Calculated properties

* AlCdCuTe₃ (No. 8): r²SCAN cell volume V (12 atoms) 357.7 Å³, volume per atom 29.81 Å³
* HfAl₂SnO₆ (No. 146): MACE-MPA-0 (machine-learned potential) cell volume V (hexagonal axes, Z = 3) 333.1 Å³
* SnNbHfC (No. 186): r²SCAN cell volume V (Z = 2) 131.8 Å³
* Na₂CsP (No. 225): MACE-MPA-0 (machine-learned potential) cell volume V (Z = 4) 432.5 Å³, volume per atom 27.03 Å³